First-principles data

At the MACE-MPA-0 (machine-learned potential) level, SnPbZn2 (Pm) (remark: doubtful) shows a cell volume of 92.28 Å³ and a number of formula units Z of 1. At the PET-OMAD-S (machine-learned potential) level, Cs2AgLaCl6 (Fm-3m) shows a cell volume of 1272 Å³ and a number of atoms in the cell of 40. At the MACE-MPA-0 (machine-learned potential) level, YZr3 (Pm-3m) shows a cell volume of 100.2 Å³ and a number of formula units Z of 1. At the vdW-DF-cx level, C18H10Br2N2O4 (P21/c) shows a cell volume of 799.4 Å³ and a number of formula units Z of 2.